DFT results

1. EuFCl (P4/nmm, #129): SevenNet-0 (machine-learned potential) unit cell volume 120.5 Å³, number of formula units Z 2, volume per atom 20.09 Å³
2. CoF₄ (cobalt fluoride) (Cmc2₁, #36): DFT (r2SCAN) volume of the unit cell 341.8 Å³, number of atoms in the cell 20
3. beta-SrHfS₃: DFT (r2SCAN) volume of the conventional unit cell (20 atoms) 464.6 Å³, volume per atom 23.23 Å³
4. MnNb₃O₆ (manganese niobium oxide) (C2/m, #12): DFT (r2SCAN) unit-cell volume 471.6 Å³, number of atoms in the cell 40
5. diopside (CaMgSi₂O₆) (C2/c, #15): r2SCAN+rVV10 volume of the conventional unit cell 434.8 Å³, number of formula units Z 4
6. intermetallic YAgMg (P6̄2m, #189): DFT (r2SCAN) cell volume 210.9 Å³, number of atoms in the cell 9
7. Al3BN2P2 (P-4m2): vdW-DF-C09 unit cell volume (Z = 1) 104.8 Å³
8. Nb3Mo (C2/m): DFT-PBEsol unit cell volume (Z = 2) 135.2 Å³
9. SiSn (P6₃mc, #186): DFT-PBE cell volume V 111.5 Å³, number of formula units Z 2
10. PbThTe (I4/mmm): r2SCAN+rVV10 unit cell volume 364.1 Å³, number of atoms in the cell 12
11. ordered In₀.₆₂₅Ga₀.₃₇₅N (C2/m, #12): hybrid DFT (HSE06) conventional cell volume 362.0 Å³, number of atoms in the cell 32
12. intermetallic LaMg₅Ga₂ (Immm, #71): DFT-PBEsol cell volume 361.8 Å³, number of atoms in the cell 16